Compound & Space group & Functional & Result \\
\hline
MoErB4 & Pbam, No. 55 & r²SCAN & principal EFG component V$_{zz}$ at the Mo site -3.05 ×10²¹ V/m²; η of the EFG at Mo 0.41; magnitude of the Mo quadrupole coupling constant 1.62 MHz; highest NQR transition frequency for Mo 0.471 MHz \\
Ba$_{2}$(CN$_{2}$)ICl & No. 8 & r2SCAN+rVV10 & 5p orbital population per Ba atom (occupied states) 6.0; VBM-referenced center of mass of the occupied Ba 5p partial DOS -11.35 eV; 2p orbital population per C atom (occupied states) 2.0; VBM-referenced center of mass of the occupied C 2p partial DOS -4.08 eV; 2p orbital population per N atom (occupied states) 4.2; VBM-referenced center of mass of the occupied N 2p partial DOS -2.33 eV \\
Sr$_{2}$AuZn$_{3}$ & No. 69 & r²SCAN & L* 83; CIE 1976 a* coordinate 0.00; CIE 1976 b* coordinate -1; colour coordinate C* (CIELAB) 1 \\
Y3Ni2Si2 & Immm & r²SCAN & Ni–Ni nearest-neighbor distance 2.32 Å; nearest-neighbour bond length d(Ni–Si) 2.32 Å; nearest-neighbour bond length d(Y–Ni) 2.79 Å; nearest-neighbour bond length d(Y–Si) 2.99 Å \\
Ba$_{5}$Mn$_{5}$O$_{14}$ & No. 40 & r2SCAN+U & nearest-neighbour bond length d(Mn–O) 1.85 Å; nearest-neighbour bond length d(Ba–O) 2.72 Å \\
CrNb2CN2 & Immm & PET-OMat-S (machine-learned potential) & E$_{form}$ -0.60 eV per atom \\
CoPd9Pt2 & P4/mmm & r²SCAN & mean atoms-in-molecules (AIM) basin volume for Co 11.0 Å^3; mean atoms-in-molecules (AIM) basin volume for Pd 14.7 Å^3; mean atoms-in-molecules (AIM) basin volume for Pt 16.9 Å^3 \\
Ruddlesden–Popper Ba$_{3}$Sn$_{2}$O$_{7}$ & - & r²SCAN & total magnetic moment per atom 0.00 μ_B/atom \\